SnNb3S6 (space group R-3m)
functional: PET-OMat, harmonic (on a structure that the potential relaxed and DFT didn't)
ratio of the lowest phonon gap's upper edge to its lower (1 if there is no gap) by a learned potential: 1.16
zero-point energy by a learned potential: 40.7 meV per atom
vibrational entropy at 298 K by a learned potential: 291 J/(mol K)
harmonic heat capacity at 298 K by a learned potential: 224 J/(mol K)

Li2CrO2F (space group P-3m1)
functional: harmonic phonons (r²SCAN+U, with PBE+U's Born charges)
most imaginary phonon (negative, or 0 if there is none) by r2SCAN+U: 0 cm⁻¹
top of the phonon spectrum by r2SCAN+U: 699 cm⁻¹
mean phonon frequency by r2SCAN+U: 376 cm⁻¹
ratio of the lowest phonon gap's upper edge to its lower (1 if there is no gap) by r2SCAN+U: 1
zero-point energy by r2SCAN+U: 69.9 meV per atom
vibrational entropy at 298 K by r2SCAN+U: 92.4 J/(mol K)